[r2SCAN] Ge3La2Pt4Zr (space group No. 115): density = 11.2 g/cm^3